DFT results

crystal  symmetry  functional  remark  result
Zr3SiC2  P63/mmc  DFT-r2SCAN  -  surface energy of the lowest termination of the easiest face at the C-rich limit 1.84 J/m²; work function of the lowest termination of the easiest face at the C-rich limit 3.20 eV
fluorite-type CoSi2  -  WC  -  density of states within about 0.4 eV of the Fermi level 0.373 states/eV per atom
Zn4Pd4Sr3  Immm, no. 71  DFT-r2SCAN  -  interband ε2 (0.5 eV) 75; interband ε2 (0.75 eV) 33; interband ε2 (1 eV) 27; interband ε2 (1.25 eV) 23; interband ε2 (1.5 eV) 16; interband ε2 (2 eV) 13
Fm-3m ZrB12(110) on Fm-3m HfO2(110)  -  r²SCAN+rVV10  this method failed a lab check: work of separation  work of separation 2.59 J/m²